Computed values

Within HSE12s, the calcium lanthanum aluminum oxide CaLa₂AlO [P4/mmm] is found to have a unit cell volume (Z = 1) of 122.9 Å³ and a volume per atom of 24.57 Å³.